formula  space group  case  method  remark  result  observed
orthorhombic Cu3AsS4  -  iodine substitutional on sulfur (IS) (site 2 of 3), sublattice concentration 1/16  DFT-LDA  doubtful: it includes the strain energy of another functional's geometry  substitutional energy 0.9 eV  -
monoclinic SnPt3S4Se4  Cm  two-dimensional crystal, 1 ML  r²SCAN+D3(BJ)  -  cleavage energy 0.4 J/m2  -
AgMg2AlTe4  I-42m  -  r²SCAN+rVV10  -  EFG V_zz (Ag) 3.01 ×10²¹ V/m²; electric field gradient asymmetry η at the silver nucleus 0.00; EFG V_zz (Mg) -0.021 ×10²¹ V/m²; electric field gradient asymmetry η at the magnesium nucleus 0.00; Mg quadrupolar coupling constant C_Q (absolute value) 0.099 MHz; highest Mg NQR frequency 0.030 MHz  -
hexagonal Na2Cu2TeSe  P-6m2  -  r2SCAN meta-GGA  -  ⟨q_Bader⟩(Na) 0.86 e; ⟨q_Bader⟩(Cu) 0.11 e; ⟨q_Bader⟩(Te) -0.85 e; ⟨q_Bader⟩(Se) -1.08 e  -
orthorhombic CaSc2S4  Pnma  self-trapped hole (STH)  r2SCAN meta-GGA  no self-trapped carrier was found  polaron self-trapping energy 0.00 eV  -
monoclinic RbKMnSe2S  C2/m  -  r²SCAN+rVV10 shifted to the HSE06 gap  -  principal index of refraction at λ = 589 nm with vibration direction 18° from c 2.69; index of refraction for b-polarized light (589 nm) 2.02; index of refraction at 49° to the a-axis for a wavelength of 589 nm 3.36  -
orthorhombic calcium bismuth tantalate  -  titanium substitutional on tantalum (TiTa), optimal growth conditions for forming the defect  r²SCAN with HSE06 band edges  further charges may be stable  charge-state +1 formation energy (E_F at the VB maximum) 0.48 eV; charge-state -1 formation energy (E_F at the VB maximum) 2.12 eV; charge-state -2 formation energy (E_F at the VB maximum) 6.15 eV  -
Ti4MnRh  P4/mmm  -  r2SCAN meta-GGA  -  CIE 1976 lightness 80; CIELAB a* 1; CIELAB b* 5; CIE 1976 a,b chroma 5  -
tetragonal AgGaTe2 (silver gallium telluride)  I-42d  temperature: 300  Boltzmann equation in r²SCAN+rVV10  -  directionally averaged lattice thermal conductivity κ_L at 300 K from the r2SCAN phonon BTE 1.57 W m-1 K-1; 300 K lattice thermal conductivity (LTC) in the lowest-κ direction from r2SCAN Boltzmann transport calculations 1.52 W m-1 K-1; max/min LTC anisotropy at 300 K (DFT-r2SCAN + BTE) 1.05; mean phonon Γ/ω at 300 K (r2SCAN BTE) 3.30 %; proportion of κ_L due to wave-like phonon tunnelling at 300 K (Boltzmann equation, r2SCAN) 6.00 %  thermal conductivity = 1 W/(m K) (chalcopyrite, 300 K)
orthorhombic RbSrVF6  Imma  -  r²SCAN+U  -  4p orbital population per Rb atom (occupied states) 6.0; rubidium 4p band centre (filled states only, valence band top at zero) -9.51 eV; 3d orbital population per V atom (occupied states) 2.9; vanadium 3d band centre (filled states only, valence band top at zero) -2.23 eV; 2p orbital population per F atom (occupied states) 5.7; fluorine 2p band centre (filled states only, valence band top at zero) -4.31 eV  -
CF4  Cmc21  at 2 GPa  PBEsol+D3  doubtful  harmonic average of the effective mass of holes over crystal directions 5.234 m₀  -
orthorhombic ordered LaIn1.5Ga0.5  Pmm2  -  r2SCAN meta-GGA  -  calculated band gap 0.0 eV  -
monoclinic NiIrSe4  C2/m  -  r²SCAN+rVV10  -  stiffness matrix element C44 52.9 GPa; stiffness matrix element C55 40.1 GPa; stiffness matrix element C66 22.6 GPa; stiffness matrix element C15 -17.7 GPa; stiffness matrix element C25 -13.3 GPa; stiffness matrix element C35 -34.3 GPa  -
cubic WBe22  Fd-3m  -  r2SCAN meta-GGA  -  R at λ = 450 nm 49 %; R at λ = 550 nm 59 %; R at λ = 633 nm 59 %; R at λ = 650 nm 57 %  -
orthorhombic K2InSb  Pbcm  -  r²SCAN+rVV10  -  ⟨q_Bader⟩(K) 0.74 e; ⟨q_Bader⟩(In) -0.15 e; ⟨q_Bader⟩(Sb) -1.33 e  -
monoclinic Li3V2(PO4)3  P2_1/c  -  HSE06 hybrid DFT  -  max abs(m) in V atomic spheres 1.52 Bohr magnetons  -